First-principles data

r2SCAN gives Mg in place of Ga at the interface of Pt(001) on GaN(0001) (1.42×10¹⁴ per cm²) (remark: a lone dopant may differ; an idealized interface; this method failed its lab check on Si and Ge) a site energy when replacing gallium in the interior of GaN, with the main interface site taken as zero of 0.71 eV, an impurity energy on the gallium sublattice in the fifth atomic plane of GaN, referenced to the principal interfacial site of 0.46 eV, a solute energy measured from the principal interface site (substitutional for Ga, third GaN atomic plane) of 0.21 eV and a total energy with the impurity replacing Ga in the first atomic layer of GaN minus that with it at the main interface site of 0.00 eV.
r2SCAN predicts that TiSi(010)/Si(110) contact with Se dopant atoms on interfacial Si sites (1.59×10¹⁴ per cm²) (remark: the contact is strongly strained; an idealized interface; this method failed its lab check) has a relative energy when substituting for Si in the bulk-like region of Si (main interface site = 0) of 2.30 eV, a relative energy when substituting for Si in the 5th Si atomic layer (main interface site = 0) of 2.25 eV, a substitutional impurity energy in the third atomic plane of silicon, referenced to the principal interface site of 1.74 eV, an energy difference ΔE for Si-site substitution in the first Si atomic layer, measured from the main interface site of 0.00 eV and a site energy when replacing silicon in the interior of TiSi, with the main interface site taken as zero of 1.64 eV.
r2SCAN predicts that Pt dopant on the interfacial Sc site of the Sc3Si5(11-20)/Si(001) contact (1.12×10¹⁴ per cm²) (remark: another sort of site lies lower; an idealized interface; this method failed its lab check) has a relative energy when substituting for Si in the bulk-like region of Si (main interface site = 0) of 1.65 eV, a total energy with the impurity replacing Si in the first atomic layer of Sc3Si5 minus that with it at the main interface site of -0.74 eV, an E(Sc site, 2nd Sc3Si5 atomic layer) − E(main interface site) of 0.90 eV, a relative total energy with the impurity replacing an interfacial Sc atom, main interface site as zero of 0.00 eV, a site energy when replacing scandium in the interior of Sc3Si5, with the main interface site taken as zero of 0.91 eV and a site energy when replacing silicon in the interior of Sc3Si5, with the main interface site taken as zero of -0.71 eV.
HSE06 predicts that Si in place of Ge at the interface of GeO2 on Ge(001) (1.55×10¹⁴ per cm²) (remark: energies inside the oxide are probably several eV too high; an idealized interface; this method failed its lab check) has a relative energy when substituting for Ge in the bulk-like region of Ge (main interface site = 0) of 3.79 eV, a relative total energy with the impurity replacing an interfacial Ge atom, main interface site as zero of 0.00 eV and a site energy when replacing germanium in the interior of GeO2, with the main interface site taken as zero of 0.05 eV.
r2SCAN predicts that Si(001)/Pt2Si(001) heterointerface with P atoms occupying Si sites (1.69×10¹⁴ per cm²) (remark: the contact is strongly strained; an idealized interface; this method failed its lab check) has a site energy when replacing silicon in the interior of Pt2Si, with the main interface site taken as zero of 1.04 eV.
r2SCAN predicts that interfacial Al_Si in the graded model of SiO2 on Si(111) (1.95×10¹⁴ per cm²) (remark: a nearly equal site gives another shift; energies inside the insulator are largely the cost of charging the slab; a lone dopant may differ; an idealized interface; this method failed its lab check) has a relative energy when substituting for Si in the bulk-like region of Si (main interface site = 0) of 0.98 eV, an energy for Si-site substitution in the sixth atomic plane of Si with respect to the main interfacial site of 0.98 eV, a substitutional impurity energy in the third atomic plane of silicon, referenced to the principal interface site of 0.96 eV, an energy difference ΔE for Si-site substitution in the first Si atomic layer, measured from the main interface site of 0.00 eV, a relative total energy with the impurity replacing an interfacial Si atom, main interface site as zero of 0.28 eV and a site energy when replacing silicon in the interior of SiO2, with the main interface site taken as zero of 1.89 eV.